Calculated properties

We ran HSE06 hybrid DFT on the (111) surface of orthorhombic GeS2 in Fdd2 (ending in S over S and 2 S, from the bulk band edges) and found that its surface ionization energy is 6.96 eV.
We ran r2SCAN meta-GGA on a (010)-oriented YbCrO3 orthochromite surface (O termination above Cr, from the bulk band edges) and found that its surface ionization energy is 5.27 eV.
We ran HSE06 hybrid DFT on a (001)-oriented weberite-type Ag2NiGaF7 surface (4 F termination above Ag2Ga2, from the bulk band edges) and found that its surface ionization energy is 7.44 eV.
When the (100) surface of MgNb2S4 in Pnnm (ending in half a plane of MgNb2 over 2 S, 2 S, MgNb2 and 2 S, from the bulk band edges) is calculated with HSE06 hybrid DFT, the surface ionization energy is 4.08 eV.
We ran r2SCAN meta-GGA on a (100)-oriented lacunar spinel GaMo4Se8 surface (4 Se termination above 2 Mo, from the bulk band edges) and found that its surface ionization energy is 5.21 eV.
We ran r2SCAN meta-GGA on the (010) surface of monoclinic Cu2GeS3 in Cc (ending in half a plane of Cu2S2 over CuGeS2, from the bulk band edges) and found that its surface ionization energy is 5.14 eV.
When a (100)-oriented ordered Hg0.25Zn0.75Te surface in Pmn21 (Te termination above 2 Zn, from the bulk band edges) is calculated with HSE06 hybrid DFT, the surface ionization energy is 5.43 eV.
We ran r2SCAN meta-GGA on a (010)-oriented La4N2S3 surface in Pnnm (S termination above La, from the bulk band edges) and found that its surface ionization energy is 4.57 eV.
When a (110)-oriented ordered Ga0.875Al0.125Sb surface in F-43m (Ga3AlSb4 termination above Ga4Sb4, from the bulk band edges) is calculated with HSE06 hybrid DFT, the surface ionization energy is 4.84 eV.
When a (110)-oriented double perovskite Ba2NiMoO6 surface in Fm-3m is calculated with r2SCAN+U, the surface ionization energy is 5.70 eV.
We ran r2SCAN meta-GGA on the (100) face of CaGa2O4 (calcium gallium oxide) in Pna21 (O (out of 3 O) termination above 2 O (out of 3 O) and CaO, from the bulk band edges) and found that its surface ionization energy is 6.94 eV.
When the (001) face of AgCuAl2S4 (silver copper aluminum sulfide) in I-42m (Cu (out of AgCu) termination above 2 S, from the bulk band edges) is calculated with HSE06 hybrid DFT, the surface ionization energy is 5.65 eV.
We ran HSE06 hybrid DFT on a (-211)-oriented ordered Ge0.1875Si0.8125 surface in P1 (GeSi7 termination above Ge2Si6, from the bulk band edges) and found that its surface ionization energy is 5.34 eV.
When the (10-10) face of Ba-Mg-Sn compound Ba2Mg12Sn7 in P-3 (Mg termination above Sn and Ba, from the bulk band edges) is calculated with r2SCAN meta-GGA, the surface ionization energy is 3.04 eV.
When the (02-27) surface of Ba3In4O9 in R32 (ending in BaIn2O3 (out of Ba3In4O7) over O, from the bulk band edges) is calculated with r2SCAN meta-GGA, the surface ionization energy is 4.88 eV.
We ran HSE06 hybrid DFT on the (20-1) face of FeV2Se4 (iron vanadium selenide) in Cm (Se termination above Se and Fe, from the bulk band edges) and found that its surface ionization energy is 5.90 eV.